Calculated properties

strontium molybdenum oxide SrMo2O7 (P2_1/c), temperature: 300 | r²SCAN | r2SCAN Boltzmann-transport lattice thermal conductivity κl along the best-conducting direction at 300 K 0.92 W/(m·K) | isotopically pure average lattice thermal conductivity at 300 K (r2SCAN, BTE) 0.77 W/(m·K) | 4-phonon to total scattering rate ratio for heat-carrying modes (phonon BTE, r2SCAN, 300 K) 30.7 % | mean free path above which phonons carry half of the heat at 300 K (Boltzmann transport, r²SCAN) 4.0 nm | lattice thermal conductivity along the a axis at 300 K from the Boltzmann transport equation with r2SCAN 0.90 W/(m·K) | b-axis lattice thermal conductivity at 300 K from the Boltzmann transport equation with r2SCAN 0.63 W/(m·K)
calcium zinc oxide Ca2ZnO3 (Cmc2_1) | r²SCAN | r2SCAN Boltzmann-transport lattice thermal conductivity κl along the best-conducting direction at 300 K 17.52 W/(m·K)
potassium strontium phosphide KSrP (Pnma) | r²SCAN | r2SCAN Boltzmann-transport lattice thermal conductivity κl along the best-conducting direction at 300 K 2.12 W/(m·K)
Tl3AsTe3 (P2_13), temperature: 300 | r2SCAN+rVV10 | r2SCAN Boltzmann-transport lattice thermal conductivity κl along the best-conducting direction at 300 K 0.23 W/(m·K) | isotopically pure average lattice thermal conductivity at 300 K (r2SCAN, BTE) 0.23 W/(m·K) | 4-phonon to total scattering rate ratio for heat-carrying modes (phonon BTE, r2SCAN, 300 K) 15.2 % | mean free path above which phonons carry half of the heat at 300 K (Boltzmann transport, r²SCAN) 5.5 nm | lattice thermal conductivity along the a axis at 300 K from the Boltzmann transport equation with r2SCAN 0.23 W/(m·K) | b-axis lattice thermal conductivity at 300 K from the Boltzmann transport equation with r2SCAN 0.23 W/(m·K)
Ag2ZnSnTe4 (I-4), temperature: 300 | r²SCAN | r2SCAN Boltzmann-transport lattice thermal conductivity κl along the best-conducting direction at 300 K 1.78 W/(m·K) | isotopically pure average lattice thermal conductivity at 300 K (r2SCAN, BTE) 1.74 W/(m·K) | 4-phonon to total scattering rate ratio for heat-carrying modes (phonon BTE, r2SCAN, 300 K) 25.3 % | mean free path above which phonons carry half of the heat at 300 K (Boltzmann transport, r²SCAN) 118.1 nm | lattice thermal conductivity along the a axis at 300 K from the Boltzmann transport equation with r2SCAN 1.71 W/(m·K) | b-axis lattice thermal conductivity at 300 K from the Boltzmann transport equation with r2SCAN 1.71 W/(m·K)
copper indium aluminum sulfide Cu2InAlS4 (I-42m) | r²SCAN | r2SCAN Boltzmann-transport lattice thermal conductivity κl along the best-conducting direction at 300 K 7.15 W/(m·K)
beta-Zr2N2S | r2SCAN+rVV10 | r2SCAN Boltzmann-transport lattice thermal conductivity κl along the best-conducting direction at 300 K 24.42 W/(m·K)
Ga4ZnHg3Cs4Te12 (C2/c), temperature: 300 | r²SCAN | r2SCAN Boltzmann-transport lattice thermal conductivity κl along the best-conducting direction at 300 K 0.39 W/(m·K) | isotopically pure average lattice thermal conductivity at 300 K (r2SCAN, BTE) 0.32 W/(m·K) | 4-phonon to total scattering rate ratio for heat-carrying modes (phonon BTE, r2SCAN, 300 K) 19.8 % | mean free path above which phonons carry half of the heat at 300 K (Boltzmann transport, r²SCAN) 16.7 nm | lattice thermal conductivity along the a axis at 300 K from the Boltzmann transport equation with r2SCAN 0.39 W/(m·K) | b-axis lattice thermal conductivity at 300 K from the Boltzmann transport equation with r2SCAN 0.39 W/(m·K)
barium tin phosphide Ba3Sn2P4 (P2_1/c) | r2SCAN+rVV10 | r2SCAN Boltzmann-transport lattice thermal conductivity κl along the best-conducting direction at 300 K 3.00 W/(m·K)
Al2SiSe (I-42d) | r²SCAN | r2SCAN Boltzmann-transport lattice thermal conductivity κl along the best-conducting direction at 300 K 18.49 W/(m·K)
rock-salt indium mononitride | r²SCAN | r2SCAN Boltzmann-transport lattice thermal conductivity κl along the best-conducting direction at 300 K 14.48 W/(m·K)
ilmenite-type MgGeO3 (R-3) | r2SCAN+rVV10 | r2SCAN Boltzmann-transport lattice thermal conductivity κl along the best-conducting direction at 300 K 19.39 W/(m·K)